{"compound": "Co₃Al₂", "space_group": "R-3m, rhombohedral", "method": "r²SCAN", "unit cell volume (hexagonal axes, Z = 6) [Å³]": 385.1}
{"compound": "YNiAl", "space_group": "P-62m, hexagonal", "method": "PET-OMat (a learned potential that was trained on PBE), at its own relaxed structure and not DFT's", "cell volume [Å³]": 163.3, "number of formula units Z": 3}
{"compound": "LiGaO2", "space_group": "Pna21", "method": "AM05", "unit cell volume [Å³]": 174.9, "number of atoms in the cell": 16, "volume per atom [Å³]": 10.93}
{"compound": "Ca2PdCu", "space_group": "Fm-3m", "method": "revTPSS", "unit-cell volume (Z = 4) [Å³]": 344.2, "volume per atom [Å³]": 21.51}
{"compound": "C6H12CaO12Zn", "space_group": "C2/c", "method": "r²SCAN+rVV10", "cell volume V (Z = 4) [Å³]": 1137}
{"compound": "GeAlAsSe", "space_group": "P4/mmm", "method": "GGA-PBE", "conventional cell volume [Å³]": 81.42, "number of formula units Z": 1}
{"compound": "HfFe₄Zr", "space_group": "F-43m, cubic", "method": "r²SCAN", "cell volume [Å³]": 352.7, "number of formula units Z": 4}
{"compound": "Ta2WSi6", "space_group": "C222", "method": "MACE-MPA-0 (machine-learned potential)", "unit-cell volume [Å³]": 253.1, "number of formula units Z": 2}
{"compound": "Sc₃BiTe₂", "space_group": "I4/mmm, tetragonal", "method": "GGA-PBEsol", "cell volume V [Å³]": 300.2, "number of formula units Z": 2}
{"compound": "LuBiTe2S", "space_group": "Pnma", "method": "r²SCAN+D4", "cell volume (20 atoms) [Å³]": 584.2}
{"compound": "Cs₂MgGeTe₄", "space_group": "I-42m, tetragonal", "method": "HSE06+D3", "volume of the conventional unit cell (16 atoms) [Å³]": 564.8}
{"compound": "LiRhPtBi", "space_group": "F-43m, cubic", "method": "GGA-PBE", "cell volume V (Z = 4) [Å³]": 272.2}
{"compound": "HfSiO4", "space_group": "P21/c", "method": "r²SCAN", "cell volume V [Å³]": 118.8, "number of atoms in the cell": 12, "volume per atom [Å³]": 9.900}
{"compound": "ordered Ta₀.₅Nb₀.₅C", "space_group": "P-6m2, hexagonal", "method": "WC", "unit cell volume (8 atoms) [Å³]": 90.84}
{"compound": "TaNb₂Au₆", "space_group": "R-3m, rhombohedral", "method": "GGA-PBEsol", "conventional cell volume (hexagonal axes) [Å³]": 454.2, "number of formula units Z": 3, "volume per atom [Å³]": 16.82}
{"compound": "Ni2SbPS6", "space_group": "P31m", "method": "rev-vdW-DF2", "unit cell volume [Å³]": 189.9, "number of atoms in the cell": 10, "volume per atom [Å³]": 18.99}
{"compound": "RbSbTe₂", "space_group": "R-3m, rhombohedral", "method": "r²SCAN", "unit cell volume (hexagonal axes, 12 atoms) [Å³]": 452.7}
{"compound": "Pd₂NiAl₃", "space_group": "P4/mmm, tetragonal", "method": "vdW-DF-C09", "cell volume V [Å³]": 80.83, "number of atoms in the cell": 6}
{"compound": "PtNi6Zn2", "space_group": "C2/m", "method": "GGA-PBEsol", "unit cell volume [Å³]": 205.8, "number of atoms in the cell": 18}
{"compound": "YScSi", "space_group": "I4/mmm", "method": "r²SCAN+D3(BJ)", "conventional cell volume (Z = 4) [Å³]": 270.3}
{"compound": "HgSbAs", "space_group": "P3m1, trigonal", "method": "PET-OMAD-S (machine-learned potential)", "cell volume (3 atoms) [Å³]": 74.94}
{"compound": "ZnCdNbN₃", "space_group": "Cm, monoclinic", "method": "SevenNet-0+D3(BJ) (machine-learned potential)", "volume of the conventional unit cell (48 atoms) [Å³]": 675.6}
{"compound": "PbTiAs2O8", "space_group": "C2/m", "method": "GGA-PBEsol", "volume of the conventional unit cell (Z = 2) [Å³]": 336.5}
{"compound": "Ag₂ZnSnS₂Te₂", "space_group": "Fmm2, orthorhombic", "method": "MACE-MPA-0 (machine-learned potential)", "volume of the conventional unit cell (Z = 4) [Å³]": 896.2, "volume per atom [Å³]": 28.01}